- BaPtSn$_{4}$ (Cmcm): r2SCAN unscreened Drude plasma energy 4.54 eV, smallest principal value of unscreened ħω_p 4.31 eV, ħω of the lowest plasmon 12.21 eV, Q$_{LSP}$ (−ε′/ε″) at 633 nm 0.51, fraction of incident sunlight absorbed by an opaque specimen 33 %, T$_{vis}$ of a 10 nm film 23 %
- IrS$_{4}$ (P2$_{1}$/c): r²SCAN+rVV10 unscreened Drude plasma energy 2.61 eV, smallest principal value of unscreened ħω_p 1.35 eV, fraction of incident sunlight absorbed by an opaque specimen 66 %, T$_{vis}$ of a 10 nm film 49 %, average imaginary part of the interband relative permittivity (800–2500 nm) 10